Calculations on the (2-1-13) surface of GeSb<sub>3</sub>Se<sub>6</sub> in #146 with r²SCAN+rVV10 (remark: perhaps lowered by a distortion) yield a specific surface energy of 0.28 J/m2.
With r²SCAN, we obtain for the (301) surface of Cu<sub>5</sub>ZnSe<sub>4</sub> in #81 a specific surface energy of 0.39 J/m2.
With r²SCAN+U, we obtain for the (20-1) surface of Ac<sub>3</sub>FeAl<sub>2</sub>O<sub>9</sub> in #12 (remark: may be polar) a specific surface energy of 2.32 J/m2.
Calculations on the (110) surface of Mo<sub>2</sub>IrB<sub>2</sub> in #58 with PBEsol yield a specific surface energy of 3.24 J/m2.
Calculations on the (010) surface of La<sub>5</sub>RuSn<sub>2</sub> in #55 (18.7-Å-thick slab) with PBEsol yield a specific surface energy of 0.89 J/m2.
With PBEsol, we obtain for the (20-21) surface of TaCrGe in P-62m (no spin) a specific surface energy of 2.48 J/m2.
Calculations on the (0001) surface of HfTiN in #156 with PBEsol yield a specific surface energy of 2.28 J/m2.
With SG4, we obtain for the (001) surface of Ba<sub>2</sub>GaSe in #63 (9.0-Å-thick slab) (remark: doubtful: it includes the strain energy of another functional's geometry) a specific surface energy of 0.62 J/m2.